corundum-type indium sulfide, +1.5% shear, axes [0001] and [1-100] by LDA → lowest Γ-point phonon frequency excluding acoustic modes (imaginary reported as negative) 61.46 cm^-1